At the DFT-r2SCAN level, Ca<sub>3</sub>Zn<sub>2</sub>P<sub>4</sub> (space group No. 12) shows a unit-cell volume of 365.3 Å³ and a number of atoms in the cell of 18.